Computed values

| compound | space group | case | method | adsorption energy E_ads of OH calculated with the HSE06 hybrid functional [eV] |
|---|---|---|---|---|
| Y2Ge2O7 | P41212 | (001) slab, slab: large | the study of adsorption in HSE06 (starting from r²SCAN's structures) | 1.40 |